rhombohedral Ga2O3(0001)/Au(111)
functional: r²SCAN+rVV10
remark: an idealized interface; this method failed its lab check
inverse interfacial capacitance density in the static limit: -1.3 m²/F
ΔEOT (relaxed ions): -0.4 Å

NiSbTe in P21/c
functional: DFT-r2SCAN
CIE 1976 lightness: 80
CIE 1976 a* coordinate: -1
color parameter b*: 0.00
C*ab: 1

Ta2BaO6 in C2/m
functional: SevenNet-l3i5 (machine-learned potential)
Voigt–Reuss–Hill shear modulus: 41.68 GPa
aggregate Young's modulus Y (VRH): 108.2 GPa
ν (Hill average): 0.297
vL (polycrystal): 4.611 km/s
polycrystalline transverse sound velocity: 2.476 km/s
Debye characteristic temperature from elastic data: 325.6 K

AuLaBaO4 in I4mm
functional: DFT-PBEsol
lowest optical phonon frequency at Γ (imaginary shown as negative): -76.83 cm⁻¹

CaSr in P4/nmm
functional: DFT-r2SCAN
mean Bader effective charge QB of Sr: 0.45 e

CeO2(110)/ZnGeAs2(110) heterointerface
functional: r²SCAN+rVV10 with HSE06 band edges
valence band offset of CeO2 with respect to ZnGeAs2: -2.74 eV
conduction band offset of CeO2 with respect to ZnGeAs2: -0.29 eV

HfBaSi3O9 in P-6c2
functional: DFT-r2SCAN
formation energy relative to the convex hull: 0.0 meV atom⁻¹
cohesive energy Ec: 6.74 eV per atom
ρ: 4.54 g/cm3
energy of formation including the spin-orbit interaction: -3.312 eV per atom

Hf16.5Nb7.6La6.9Ba3.4O65.6 glass
functional: r²SCAN+rVV10
remark: a learned potential made the glass
mass density: 7.11 g/cm3

Y2PdAg in P4/mmm, (110) surface, 19.8 Å film
functional: HISS
remark: doubtful
density of states N(E) averaged over approximately EF ± 0.2 eV: 0.559 states/eV per atom

pyrite-type GeN2 in Pa-3, O on N's site
functional: r²SCAN with HSE06 band edges
luminescence band width at 300 K for capture of an electron by the defect with charge 0: 0.69 eV

SrCuO2I in Cmcm
functional: DFT-r2SCAN
formation energy relative to the convex hull: 1 meV atom⁻¹
cohesive energy Ec: 4.16 eV per atom
ρ: 4.85 g/cm3
energy of formation including the spin-orbit interaction: -1.628 eV per atom

SnPd3 in Pmmn, on the lattice of Ag3Sn
functional: DFT-PBEsol
lowest optical phonon frequency at Γ (imaginary shown as negative): 41.23 cm⁻¹